DFT results

At the r²SCAN level, Ca5Ge2Bi in I4/mcm, no. 140 shows a second-order elastic constant C11 of 88.3 GPa, a second-order elastic constant C12 of 20.9 GPa, a second-order elastic constant C13 of 22.5 GPa, a second-order elastic constant C33 of 63.2 GPa, a second-order elastic constant C44 of 34.3 GPa and a second-order elastic constant C66 of 37.4 GPa. According to r²SCAN, fingerite (Cu11V6O26) (at 300 K) has a median mean free path (MFP) of heat-conducting phonons of 21 nm, a v_median of heat-carrying phonons of 2.7 km/s and a median heat-carrier lifetime of 7.5 ps. According to vdW-DF3-opt2, ScAg2 in I4/mmm has an E_form of -0.34 eV atom⁻¹. According to r²SCAN, MnPt6In in P4/mmm, no. 123 has a mean imaginary dielectric constant ε₂ due to interband transitions at wavelengths of 800 to 2500 nm of 38. At the r²SCAN level, YV6Sn6 in P6/mmm, no. 191 shows a density of states at the Fermi energy of 0.31 per eV per atom. At the r2SCAN+rVV10 with HSE06 band edges level, the P4/mmm TiAlN2(001) [rock salt (100)]/P-3m1 SrMg2N2(10-11) contact (remark: this method failed a lab check: a barrier's change between two metals on one substrate) shows a Schottky barrier height for electrons of -0.00632 eV and a Schottky barrier height for holes of 2.95 eV. At the r2SCAN and r2SCAN+rVV10 level, CsCl-type SrTe in Pm-3m, no. 221 shows a highest LO frequency of the IR-active modes of 150 cm^-1. At the r²SCAN level, La12Rh2Ir5 in C2/m, no. 12 shows a plasma frequency ω_p of 1.75 eV, a root-mean-square Fermi velocity of 2.11 ×10⁵ m/s, a λ × ρ_0 of 36.5 ×10⁻¹⁶ Ω m², a ħω_p,min of 1.62 eV, a highest plasma frequency ω_p in any direction of 1.87 eV and a resistivity × MFP along the best axis of 32.3 ×10⁻¹⁶ Ω m².